HSE06 predicts that the complex formed by a S substitutional on O and a Sc substitutional on Hf in baddeleyite-type HfO₂ (remark: the host may rearrange around S_O–Sc_Hf(+7); S_O–Sc_Hf(+7) may not be converged; S_O(+8) may not be converged; the host may rearrange around Sc_Hf(+1); a level of S_O–Sc_Hf may be missing) has a pairing energy (positive = bound) for Fermi level at the host's own trapped hole's level of 1.76 eV.